DFT results

Mg25SnSe27 (space group #44); r2SCAN+rVV10; magnetic moment: 0.00 μB/formula unit
Ta2Mn2Ir3Rh (space group Fmmm); HSE12 (remark: another spin order may be lower); total spin moment: 8.02 μB/formula unit
Mg3CoGe2O8 (space group #14); r2SCAN (remark: another spin order may be lower); total magnetic moment: 3.00 μB per formula unit
HgTeO3 (space group #2); r2SCANh; net magnetic moment: 0.00 μB per formula unit
ZrZnBi2 (space group #140); r2SCAN+rVV10; total magnetic moment: 0.00 μB per formula unit
NbV3C2 (space group #74); r2SCAN; magnetic moment: 0.00 μB/formula unit
LiLa2ReO6 (space group P21/c); r2SCAN (remark: other calculations of this phase find no net moment); magnetic moment: 2.0 μB/formula unit
SrMg3Ga2 (space group P6/mmm); vdW-DF-cx; net moment per formula unit: 0.00 μB
calcite-type FeBO3; PBE+U (remark: in its own antiferromagnetic order); total spin moment: 0.00 μB per formula unit
hydrophilite (CaCl2); r2SCAN; net magnetic moment: 0.00 μB per formula unit
Ra2SiS4 (space group P21/m); r2SCAN; net moment: 0.00 μB/formula unit
TlSnCrF7 (space group Cmcm); r2SCAN; net moment: 0.00 μB/formula unit
CoPd2Pt (space group #10); PBE (remark: another spin order may be lower); total spin moment: 2.89 μB/formula unit
TiW2 (space group Fmmm); r2SCAN (remark: the magnetic order is undecided); magnetic moment per formula unit: 0.00 μB
defect chalcopyrite Hg2SnSe4; HSE06; magnetic moment: 0.00 μB/formula unit
TaFeRh6 (space group #123); PBEsol+SOC; net moment per formula unit: 3.60 μB